First-principles data

compound, space group, case, functional, volume [Å³ per atom]
Au2SbAsS4, P1, -3% biaxial strain in the (010) plane, r²SCAN, 26